Calculated properties

Formula; Space group; Case; Method; Remark; Result
C10Cl8 (octachloronaphthalene); P21/c; Se atom occupying a Cl lattice site, defect on 4e at 0.47, 0.5, 0.16, at the chemical potentials of the phases the host would decompose to; r2SCAN+rVV10 with HSE06 band edges; -; "formation energy with Fermi level at valence band top (charge +1) 2.76 eV; formation energy with Fermi level at valence band top (charge 0) 2.57 eV; formation energy with Fermi level at valence band top (charge -1) 4.33 eV"
NbNi2Al8; Immm; +3% biaxial strain in the (100) plane; DFT-r2SCAN; -; volume 15 Å³/atom
HoO12P4Rb; P21/c; -; DFT-r2SCAN; -; mean electron effective mass 0.54 m_e
NiO4Pr2; I4/mmm; -; DFT-HSE06; 4f moments left out; sizes of the largest moments within atomic spheres (Ni) 1.62 μB
cobalt in copper; -; -; DFT-r2SCAN; -; "slope of the stacking-fault energy 5.640 mJ/m² per at.%; stacking-fault energy of the pure metal 51.074 mJ/m²; volume added per dissolved atom 0.419 Å³"
NbPdTiZn; P4mm; -; DFT-r2SCAN; -; "absorption of a small sphere in water (400 to 700 nm) 14 μm²/μm³; absorption of a small sphere in water (700 to 1350 nm) 3.7 μm²/μm³"
Cu6TiVSe8; P-4m2; -; DFT-r2SCAN; -; states at the Fermi level 0.57 per eV per atom
ilmenite-type zinc metagermanate; -; -; DFT-r2SCAN; -; specific heat at 300 K 0.502 J/(g K)